1. Ba₀.₅Sr₀.₅ZrO₃/La₀.₅Y₀.₅LuO₃ interface, coherently strained to (001)-oriented Ba₀.₅Sr₀.₅HfO₃: a dielectric-dependent hybrid + spin-orbit coupling Ev(Ba₀.₅Sr₀.₅ZrO₃) - Ev(La₀.₅Y₀.₅LuO₃) -0.797 eV, theoretical energy gap of Ba₀.₅Sr₀.₅ZrO₃ 5.49 eV, theoretical energy gap of La₀.₅Y₀.₅LuO₃ 6.42 eV
2. In0.125Al0.875N/Al0.375Ga0.625N on In0.1875Al0.8125N(0001): HSE06 + spin-orbit coupling (remark: this method failed a lab check: barrier for holes) Ev(In₀.₁₂₅Al₀.₈₇₅N) - Ev(Al₀.₃₇₅Ga₀.₆₂₅N) -0.244 eV
3. Ge/ZnSe0.75Te0.25 on Ge(110): HSE06 + spin-orbit coupling Ev(Ge) - Ev(ZnSe₀.₇₅Te₀.₂₅) 1.090 eV, theoretical energy gap of Ge 0.716 eV, theoretical energy gap of ZnSe₀.₇₅Te₀.₂₅ 1.953 eV
4. AlAs/In₀.₃₁₂₅Al₀.₅Ga₀.₁₈₇₅P interface, coherently strained to (001)-oriented GaAs: HSE06 + spin-orbit coupling Ev(AlAs) - Ev(In₀.₃₁₂₅Al₀.₅Ga₀.₁₈₇₅P) 0.158 eV, theoretical energy gap of AlAs 1.971 eV, theoretical energy gap of In₀.₃₁₂₅Al₀.₅Ga₀.₁₈₇₅P 2.069 eV
5. Sr0.5Pb0.5HfO3/BaSnO3 on BaSnO3(001): a dielectric-dependent hybrid + spin-orbit coupling Ev(Sr₀.₅Pb₀.₅HfO₃) - Ev(BaSnO₃) 1.15 eV, theoretical energy gap of Sr₀.₅Pb₀.₅HfO₃ 4.35 eV, theoretical energy gap of BaSnO₃ 3.03 eV
6. GaN/Al₀.₃₁₂₅Ga₀.₆₈₇₅N interface, coherently strained to (0001)-oriented Al₀.₃₁₂₅Ga₀.₆₈₇₅N: HSE06 + spin-orbit coupling (remark: this method failed a lab check: barrier for holes) Ev(GaN) - Ev(Al₀.₃₁₂₅Ga₀.₆₈₇₅N) 0.266 eV
7. KSbO3/Ba0.5Pb0.5Hf0.25Ti0.75O3 on SrTiO3(001): a dielectric-dependent hybrid + spin-orbit coupling Ev(KSbO₃) - Ev(Ba₀.₅Pb₀.₅Hf₀.₂₅Ti₀.₇₅O₃) -1.217 eV, theoretical energy gap of KSbO₃ 1.436 eV, theoretical energy gap of Ba₀.₅Pb₀.₅Hf₀.₂₅Ti₀.₇₅O₃ 2.580 eV
8. AlN/In₀.₁₂₅Al₀.₇₅Ga₀.₁₂₅N interface, coherently strained to (0001)-oriented In₀.₀₆₂₅Al₀.₉₃₇₅N: HSE06 + spin-orbit coupling (remark: this method failed a lab check: barrier for holes) Ev(AlN) - Ev(In₀.₁₂₅Al₀.₇₅Ga₀.₁₂₅N) -0.352 eV